{"formula": "Mg2Ga2Se4S", "sg": "P-3m1, No. 164", "case": "at 300 K", "xc": "r2SCAN+rVV10", "cubic forces at classical thermal displacements percent of harmonic": 19, "four phonon percent of heat carrying phonons scattering": 9, "tunnelling percent of conductivity": 3}
{"formula": "Rb2CuCl4 (rubidium tetrachlorocuprate)", "sg": "Cmce, No. 64", "xc": "vdW-DF-cx", "bulk modulus [GPa]": 16}